First-principles data

| Compound | Space group | System | Method | Remark | Result |
|---|---|---|---|---|---|
| In₃Ni₂PdY₃ | P-62m | - | DFT-r2SCAN | - | states at the Fermi level per eV per atom of its element (Y 4d) 0.99; states at the Fermi level per eV per atom of its element (Ni 3d) 0.50; states at the Fermi level per eV per atom of its element (Pd 4d) 0.19; states at the Fermi level per eV per atom of its element (In 5s) 0.025; states at the Fermi level per eV per atom of its element (In 5p) 0.77 |
| K₂O₃Te | P-3 | potassium vacancy, 1b site (0, 0, 0.5) | r²SCAN with HSE06 band edges | further charges may be stable | zero phonon line (electron capture at charge 0) 3.29 eV; relaxation energy (electron capture at charge 0) 1.77 eV; mean phonon energy (electron capture at charge 0) 39 meV; lower bound on the Huang Rhys factor (electron capture at charge 0) 45.1; classical barrier to nonradiative capture (electron capture at charge 0) 0.33 eV; emission peak if radiative (electron capture at charge 0) 1.52 eV |
| Ca₅O₁₅Ta₄ | P-3c1 | - | DFT-r2SCAN | - | bulk over shear modulus 2.10; longitudinal sound speed 6.28 km/s; transverse sound speed 3.39 km/s; mean sound speed 3.78 km/s; Debye temperature 484 K; minimum lattice thermal conductivity 1.3 W/(m K) |
| C₃Mo₄ | R-3m | - | DFT-PBEsol | - | bulk modulus 287 GPa |